First-principles data

With r2SCAN+rVV10 with independent particles and HSE06's gap, at long wavelengths, we obtain for Dy6H8S5 in R-3m a zero-frequency birefringence at the independent-particle level of 0.114 and a static refractive index in the independent-particle approximation of 2.61. Calculations on PtCrSbO6 in P42nm with r2SCAN+U with independent particles and r2SCAN+U's gap, at long wavelengths yield a zero-frequency birefringence at the independent-particle level of 0.210 and a static refractive index in the independent-particle approximation of 2.46.